First-principles data

r2SCAN gives Ag2ZnI4 in I-4 a magnetic moment per formula unit of 0.00 μB. HSEsol predicts that nickelous bromide in P$\bar{3}$m1 (remark: another spin order may be lower) has a magnetic moment of 2.00 μB per formula unit. r2SCAN predicts that CoYBC in P4/nmm has a magnetic moment of 0.00 μB/formula unit. LDA gives Pd$_6$MnHf in P4/mmm (remark: another spin order may be lower) a magnetic moment of 4.03 μB per formula unit.